At the r²SCAN+rVV10 level, orthorhombic Sr₂SnF₆ in Cmcm, No. 63 shows a volume of the conventional unit cell of 611.6 Å³, a number of atoms in the cell of 36 and a volume per atom of 16.99 Å³.
According to r2SCAN, Co2TlP2 in I4/mmm has a volume of the unit cell (Z = 2) of 175.9 Å³ and a volume per atom of 17.59 Å³.
According to PET-OMAD-S (machine-learned potential), Cs2CuSbBr6 in P4/mmm has a cell volume of 323.4 Å³, a number of atoms in the cell of 10 and a volume per atom of 32.34 Å³.
At the LDA level, Ba2Hg2O3I2 in C2/m shows a unit-cell volume of 885.2 Å³ and a number of atoms in the cell of 36.
According to r2SCAN, monoclinic NaCu₆As₂Se in Cm, No. 8 has a cell volume of 690.0 Å³ and a number of formula units Z of 4.
At the SCAN+rVV10 level, tetragonal K₂BaSrSb₂ in P-4m2, No. 115 shows a volume of the unit cell of 264.4 Å³, a number of formula units Z of 1 and a volume per atom of 44.06 Å³.
According to PET-OMat-S (machine-learned potential), monoclinic Pt₂NiCd in C2/m, No. 12 has a cell volume of 123.2 Å³ and a number of formula units Z of 2.
According to HSEsol, tetragonal ordered K₀.₅Na₀.₅InSi in P4mm, No. 99 has a unit cell volume of 155.7 Å³ and a number of atoms in the cell of 6.